Simulation summary

DFT (PBEsol) gives rhombohedral BaSbH (R3m, #160) an incompressibility of 27 GPa.
r2SCAN meta-GGA gives Sc2Pd3Pt3 (Pmmm) an incompressibility of 187 GPa.
PET-OMat-S (machine-learned potential) gives Ba2NbS2Se2 (I4/mmm) an incompressibility of 53 GPa.
PET-MAD-S 1.6 (machine-learned potential) gives Mg4Pd2GaAl (P-62m) an incompressibility of 80 GPa.
r2SCAN+U predicts that orthorhombic Fe2F7 (Imma, #74) has an incompressibility of 30 GPa.
PET-OMat-S (machine-learned potential) predicts that trigonal NaAgLiRhH6 (P3m1, #156) has an incompressibility of 19 GPa.
r2SCAN meta-GGA predicts that cubic Gd2Te2O7 (Fd-3m, #227) has an incompressibility of 153 GPa.
r2SCAN meta-GGA gives RbBa23Sr8O32 (P4/mmm) an incompressibility of 77 GPa.